Computed values

Cu4NiS4 (space group I-42m) | r2SCAN meta-GGA | logarithmic volume derivative of the magnetic moment 2.94 | K 86.3 GPa
ZrFeCo4 (space group F-43m, cubic) | r2SCAN meta-GGA | logarithmic volume derivative of the magnetic moment 0.74 | K 183 GPa
MoCoNi2 (space group I-4m2, tetragonal) | r2SCAN meta-GGA | logarithmic volume derivative of the magnetic moment 3.11 | K 232 GPa
V6GaSb (space group Pm-3, cubic) | r2SCAN meta-GGA | logarithmic volume derivative of the magnetic moment 7.19 | K 164 GPa
NiSbSe4 (space group P2/m, monoclinic) | r2SCAN+rVV10 | logarithmic volume derivative of the magnetic moment 2.09 | K 32.4 GPa
La2FeB10 (space group Pbam, orthorhombic) | r2SCAN meta-GGA | logarithmic volume derivative of the magnetic moment 2.38 | K 183 GPa
AgCu3Ni4O12 (space group Im-3) | r2SCAN+U | logarithmic volume derivative of the magnetic moment 2.67 | K 171 GPa
Mn3Pt (space group I4/mmm, tetragonal) | r2SCAN meta-GGA | logarithmic volume derivative of the magnetic moment 0.59 | K 123 GPa [observed: Mn3Pt (Pm-3m): bulk modulus 111 GPa]
Ca2ScZrO6 (space group P21/c, monoclinic) | r2SCAN meta-GGA | logarithmic volume derivative of the magnetic moment 0.25 | K 146 GPa
MnPt2Cu6 (space group C2/m, monoclinic) | r2SCAN meta-GGA | logarithmic volume derivative of the magnetic moment 0.35 | K 175 GPa
SrPd4F12 (space group Im-3, cubic) | r2SCAN meta-GGA | logarithmic volume derivative of the magnetic moment -0.35 | K 36.9 GPa
La6Co13Bi (space group I4/mcm, tetragonal) | r2SCAN meta-GGA | logarithmic volume derivative of the magnetic moment 0.50 | K 75.9 GPa
Ti3VGa2 (space group P-3m1, trigonal) | r2SCAN meta-GGA | logarithmic volume derivative of the magnetic moment 3.24 | K 125 GPa
Co2InGa (space group P4/mmm) | r2SCAN meta-GGA | logarithmic volume derivative of the magnetic moment 2.79 | K 132 GPa
Sc2Mn2Ga2C (space group C2/m, monoclinic) | r2SCAN meta-GGA | logarithmic volume derivative of the magnetic moment 1.15 | K 91.7 GPa
FePt6Cu5 (space group Immm, orthorhombic) | r2SCAN meta-GGA | logarithmic volume derivative of the magnetic moment 0.12 | K 215 GPa
Ti2IrPt (space group P4/mmm, tetragonal) | r2SCAN meta-GGA | logarithmic volume derivative of the magnetic moment 0.94 | K 223 GPa
Ba5Si (space group C2/m) | r2SCAN meta-GGA | logarithmic volume derivative of the magnetic moment 0.44 | K 9.6 GPa
Ag2NbVS4 (space group P-6m2, hexagonal) | r2SCAN meta-GGA | logarithmic volume derivative of the magnetic moment 3.95 | K 76.6 GPa
Hf2IrAl3 (space group P63/mmc, hexagonal) | r2SCAN meta-GGA | logarithmic volume derivative of the magnetic moment 1.49 | K 162 GPa
Sc2Cr3Si4 (space group P41212, tetragonal) | r2SCAN meta-GGA | logarithmic volume derivative of the magnetic moment 3.71 | K 108 GPa
Ti2FeAl3 (space group P63/mmc, hexagonal) | r2SCAN meta-GGA | logarithmic volume derivative of the magnetic moment 1.95 | K 125 GPa
TaCo4Ga3 (space group I4/mmm, tetragonal) | r2SCAN meta-GGA | logarithmic volume derivative of the magnetic moment 1.62 | K 198 GPa
CrSb2F (space group I4/mmm, tetragonal) | r2SCAN meta-GGA | logarithmic volume derivative of the magnetic moment 0.63